Q: What does PET-OMat-S (machine-learned potential) give for Sr2MgAl3 (Cm)?
A: The unit cell volume is 322.5 Å³ and the number of atoms in the cell is 12.

Task: estimate the r2SCAN result for Ag2AuCu (P4/mmm).
Answer: unit cell volume 63.54 Å³, number of atoms in the cell 4 and volume per atom 15.89 Å³

Q: What does MACE-MPA-0 (machine-learned potential) give for LiNaNb2O6 (Pmm2, orthorhombic)?
A: The unit cell volume is 134.2 Å³ and the number of formula units Z is 1.

Q: What does r²SCAN+SOC give for HfNb5N6 (P-6m2)?
A: The unit cell volume is 129.5 Å³ and the number of atoms in the cell is 12.

Q: What does PET-OMAD-S (machine-learned potential) give for Hf3ZrO8 (P-42m, tetragonal)?
A: The unit cell volume is 131.1 Å³ and the number of atoms in the cell is 12.

Task: estimate the AM05+SOC result for B2 PtAl (Pm-3m).
Answer: unit cell volume (2 atoms) 28.52 Å³ and volume per atom 14.26 Å³

Q: What does r²SCAN+rVV10 give for OsBr3Cl (Cc, monoclinic)?
A: The unit cell volume is 537.0 Å³, the number of atoms in the cell is 20 and the volume per atom is 26.85 Å³.

Q: What does PBE give for rock-salt InAs?
A: The unit cell volume is 190.3 Å³, the number of atoms in the cell is 8 and the volume per atom is 23.78 Å³.

Task: estimate the RPBE result for Cd2ZnTe3 (Imm2, orthorhombic).
Answer: unit cell volume 430.0 Å³, number of formula units Z 2 and volume per atom 35.83 Å³

Q: What does r2SCAN give for SrRh6Sb3As (P-6m2, hexagonal)?
A: The unit cell volume (Z = 1) is 194.9 Å³.

Task: estimate the PW91 result for Zr4C3N (Pm-3m, cubic).
Answer: unit cell volume 102.5 Å³, number of formula units Z 1 and volume per atom 12.82 Å³

Q: What does r2SCAN give for Tm3RuZn2 (P4/mmm)?
A: The unit cell volume is 122.3 Å³ and the number of atoms in the cell is 6.

Task: estimate the r2SCAN result for BeTiGeO5 (Pnma, orthorhombic).
Answer: unit cell volume 314.9 Å³, number of formula units Z 4 and volume per atom 9.840 Å³

Task: estimate the r2SCAN result for B2O3-I.
Answer: unit cell volume (Z = 3) 137.1 Å³

Q: What does r²SCAN+rVV10 give for KNaTiS3 (Cmcm)?
A: The unit cell volume is 607.9 Å³ and the number of formula units Z is 4.

Q: What does SOGGA give for Sn5SSe3Te (I4mm, tetragonal)?
A: The unit cell volume is 528.4 Å³ and the number of formula units Z is 2.

Task: estimate the MACE-MPA-0 (machine-learned potential) result for Ge7Si (P3m1, trigonal).
Answer: unit cell volume 184.3 Å³, number of formula units Z 1 and volume per atom 23.04 Å³

Q: What does r2SCAN give for Rh3Au (Pm-3m)?
A: The unit cell volume (4 atoms) is 59.09 Å³ and the volume per atom is 14.77 Å³.

Task: estimate the PBEsol result for ZrAuGa (F-43m, cubic) (remark: doubtful: two programs disagree under PBEsol).
Answer: unit cell volume 240.9 Å³ and number of atoms in the cell 12

Q: What does r2SCAN give for HMnOF (Cmc2_1, orthorhombic)?
A: The unit cell volume (Z = 4) is 178.8 Å³ and the volume per atom is 11.17 Å³.

Q: What does EAM (force field) give for WAl (Cmme, orthorhombic) (remark: doubtful: it relaxed to a cell whose proportions differ from the given one's by over 8%)?
A: The unit cell volume (Z = 4) is 136.8 Å³ and the volume per atom is 17.10 Å³.

Q: What does r²SCAN+rVV10 give for Cu5Te2F (P4/mmm, tetragonal)?
A: The unit cell volume (8 atoms) is 122.6 Å³.

Q: What does LDA give for YSn (Cmcm, orthorhombic)?
A: The unit cell volume is 205.5 Å³, the number of formula units Z is 4 and the volume per atom is 25.69 Å³.

Task: estimate the PET-OMat-S (machine-learned potential) result for cubic BaF2 (Fm-3m).
Answer: unit cell volume (Z = 4) 247.9 Å³ and volume per atom 20.66 Å³